{"compound": "tetragonal LaYO2Te", "space_group": "I4mm", "method": "DFT (PBEsol)", "unit-cell volume [Å³]": 200.9, "number of atoms in the cell": 10}
{"compound": "hexagonal WNi2", "space_group": "P6/mmm", "method": "BEEF-vdW", "unit-cell volume [Å³]": 37.61, "number of formula units Z": 1, "volume per atom [Å³]": 12.54}
{"compound": "ScZn2Al3", "space_group": "P6/mmm", "method": "HSE03", "unit-cell volume [Å³]": 105.4, "number of atoms in the cell": 6}
{"compound": "MnHf3N3", "space_group": "P4/mmm", "method": "r2SCAN meta-GGA", "unit-cell volume (7 atoms) [Å³]": 83.37, "volume per atom [Å³]": 11.91}
{"compound": "rhombohedral ordered Hg0.4Mg0.6S0.8Se0.2", "space_group": "R3m", "method": "RPBE", "unit-cell volume (hexagonal axes, 30 atoms) [Å³]": 796.6}
{"compound": "AlB2N2P", "space_group": "P3m1", "method": "DFT (PBEsol)", "unit-cell volume [Å³]": 112.0, "number of atoms in the cell": 12, "volume per atom [Å³]": 9.337}
{"compound": "monoclinic CrNbSe4", "space_group": "P2/m", "method": "r2SCAN+rVV10", "unit-cell volume [Å³]": 134.1, "number of formula units Z": 1}
{"compound": "Hf4C3N", "space_group": "R-3m", "method": "SevenNet-l3i5 (machine-learned potential)", "unit-cell volume (hexagonal axes) [Å³]": 297.0, "number of atoms in the cell": 24}
{"compound": "Nb2GaC", "space_group": "R-3m", "method": "HSE12s", "unit-cell volume (hexagonal axes) [Å³]": 173.2, "number of formula units Z": 3}
{"compound": "triclinic K8SrCaW4ReO20(AsO4)", "space_group": "P1", "method": "HSE06 hybrid DFT", "unit-cell volume [Å³]": 776.8, "number of formula units Z": 1, "volume per atom [Å³]": 19.42}
{"compound": "KRbCl4F2", "space_group": "P4/mmm", "method": "PET-MAD-S 1.6+D3(BJ) (machine-learned potential)", "unit-cell volume (8 atoms) [Å³]": 201.8, "volume per atom [Å³]": 25.23}
{"compound": "α-MoB2", "space_group": "P6/mmm", "method": "r2SCAN meta-GGA", "unit-cell volume [Å³]": 26.24, "number of formula units Z": 1}
{"compound": "BiSbTe2I2", "space_group": "Pm", "method": "HSE06+D3(BJ)", "unit-cell volume (Z = 1) [Å³]": 208.0, "volume per atom [Å³]": 34.67}
{"compound": "hexagonal Li2Rh", "space_group": "P6/mmm", "method": "r2SCAN meta-GGA", "unit-cell volume (Z = 1) [Å³]": 39.72}
{"compound": "Mg2Cd2CaZnS6", "space_group": "Cm", "method": "r2SCAN meta-GGA", "unit-cell volume [Å³]": 582.9, "number of formula units Z": 2}
{"compound": "cubic BaPbO3", "space_group": "Pm-3m", "method": "DFT (PBEsol)", "unit-cell volume (Z = 1) [Å³]": 78.38, "volume per atom [Å³]": 15.68}
{"compound": "orthorhombic P4ON6", "space_group": "Pnnm", "method": "r2SCAN meta-GGA", "unit-cell volume (Z = 2) [Å³]": 286.9}
{"compound": "monoclinic La8NiRuRh2", "space_group": "P2/m", "method": "r2SCAN meta-GGA", "unit-cell volume [Å³]": 391.1, "number of formula units Z": 1}
{"compound": "hexagonal WC", "space_group": "P63mc", "method": "DFT-LDA", "unit-cell volume (Z = 2) [Å³]": 48.92}
{"compound": "tetragonal CuIn2AsSe2", "space_group": "I-4m2", "method": "r2SCANh", "unit-cell volume [Å³]": 308.9, "number of formula units Z": 2}
{"compound": "hexagonal Nb3AlC2", "space_group": "P63/mmc", "method": "r2SCAN meta-GGA", "unit-cell volume (Z = 2) [Å³]": 161.4}
{"compound": "BeO", "space_group": "I4/m", "method": "MACE-MPA-0 (machine-learned potential)", "unit-cell volume [Å³]": 130.2, "number of formula units Z": 8, "volume per atom [Å³]": 8.136}
{"compound": "tetragonal ordered LiMnP0.5As0.5", "space_group": "P4mm", "method": "MACE-MPA-0 (machine-learned potential)", "unit-cell volume (6 atoms) [Å³]": 86.27}
{"compound": "triclinic Ni6Fe4CoPt", "space_group": "P1", "method": "r2SCAN meta-GGA", "unit-cell volume (Z = 1) [Å³]": 138.0}
{"compound": "Na2V4O9", "space_group": "P4/n", "method": "r2SCAN+U+rVV10", "unit-cell volume (Z = 2) [Å³]": 386.7, "volume per atom [Å³]": 12.89}
{"compound": "rhombohedral InGa3BAs5", "space_group": "R3m", "method": "GFN1-xTB (tight binding)", "unit-cell volume (hexagonal axes) [Å³]": 660.1, "number of formula units Z": 3, "volume per atom [Å³]": 22.00}
{"compound": "orthorhombic ordered RbLiTe0.5Se0.5", "space_group": "Imma", "method": "r2SCAN meta-GGA", "unit-cell volume [Å³]": 713.6, "number of atoms in the cell": 24}
{"compound": "monoclinic Zn3CdSSeTe2", "space_group": "Cm", "method": "HSE06 hybrid DFT", "unit-cell volume [Å³]": 423.9, "number of formula units Z": 2}
{"compound": "YBi3O6", "space_group": "P2/c", "method": "r2SCAN+U", "unit-cell volume (Z = 2) [Å³]": 345.2, "volume per atom [Å³]": 17.26}
{"compound": "hexagonal Fe6GeGa", "space_group": "P-6m2", "method": "HSE06 hybrid DFT", "remark": "doubtful", "unit-cell volume [Å³]": 104.9, "number of formula units Z": 1}
{"compound": "AuInSe2", "space_group": "I4/mcm", "method": "r2SCAN meta-GGA", "unit-cell volume [Å³]": 376.0, "number of formula units Z": 4}
{"compound": "rhombohedral KSmO2", "space_group": "R-3m", "method": "r2SCAN+rVV10", "unit-cell volume (hexagonal axes) [Å³]": 202.7, "number of atoms in the cell": 12, "volume per atom [Å³]": 16.89}